Simulation summary

CrRhNi6 in P4/mmm was studied in PBEsol+DMFT, where its electronic specific heat coefficient equals 80.08 mJ/(mol K²). Within PBEsol+DMFT, CoPtSi in F-43m is found to have an electronic specific heat coefficient of 4.296 mJ/(mol K²). Within r2SCAN meta-GGA, SrAg9Al2 in I4_1/amd, #141 is found to have an E above hull of 19 meV atom⁻¹, an E_coh of 3.03 eV per atom, a density of states at the Fermi energy of 0.34 per eV per atom, an unenhanced Sommerfeld coefficient γ of 9.6 mJ/(mol K²) and a density of 8.05 g/cm3. Within r2SCAN meta-GGA, MgZr3Ni8 in R3m, #160 is found to have an E above hull of 17 meV atom⁻¹, an E_coh of 5.06 eV per atom, a density of states at the Fermi energy of 0.67 per eV per atom, an unenhanced Sommerfeld coefficient γ of 19.0 mJ/(mol K²) and a density of 7.89 g/cm3. Within PET-OMAD-S (machine-learned potential), half-Heusler TiPtGe is found to have an average linear thermal expansion coefficient at 300 K of 7.385 ppm/°C, a macroscopic Grüneisen parameter at 300 K of 1.563, a heat capacity C_p at 300 K of 70.14 J/(mol K) and a S_298.15 of 92.97 J/(mol K). hcp Fe in P63/mmc was studied in PBEsol+DMFT, where its electronic specific heat coefficient equals 4.236 mJ/(mol K²). Experiment gives Fe (Im-3m) a Sommerfeld coefficient of 4.98 mJ/(mol K²) (low temperature, low-temperature heat capacity). LaY2In6 in P6/mmm, #191 was studied in r2SCAN meta-GGA, where its E above hull equals 50 meV atom⁻¹, its E_coh equals 3.52 eV per atom, its density of states at the Fermi energy equals 0.51 per eV per atom, its unenhanced Sommerfeld coefficient γ equals 10.89 mJ/(mol K²) and its density equals 7.09 g/cm3. LiNi7 in Fm-3m, #225 (in the unit cell of PtNi7) was studied in PBEsol+DMFT, where its electronic specific heat coefficient equals 134.56 mJ/(mol K²). Ba3Te2O9 in P63/mmc was studied in r2SCAN meta-GGA, where its heat capacity C_v at 50 K equals 71 J/(mol K), its heat capacity C_v at 100 K equals 141 J/(mol K), its heat capacity C_v at 200 K equals 228 J/(mol K), its heat capacity C_v at 298 K equals 276 J/(mol K), its heat capacity C_v at 600 K equals 326 J/(mol K) and its heat capacity C_v at 1000 K equals 340 J/(mol K). RbNa2HfCl8 in P2/m, #10 was studied in r²SCAN+rVV10, where its E above hull equals 92 meV atom⁻¹, its E_coh equals 3.68 eV per atom, its density of states at the Fermi energy equals 0.05 per eV per atom, its unenhanced Sommerfeld coefficient γ equals 1.3 mJ/(mol K²), its density equals 2.98 g/cm3 and its E_form (SOC) equals -1.991 eV per atom. Within r2SCAN meta-GGA, LaPd5Si2 in Immm, #71 is found to have an E above hull of 26 meV atom⁻¹, an E_coh of 5.04 eV per atom, a density of states at the Fermi energy of 0.37 per eV per atom, an unenhanced Sommerfeld coefficient γ of 6.96 mJ/(mol K²) and a density of 8.88 g/cm3. Within PBEsol+DMFT, Ni3In2Te2 in C2/m (+0.5% biaxial strain in the (100) plane) is found to have an electronic specific heat coefficient of 8.057 mJ/(mol K²).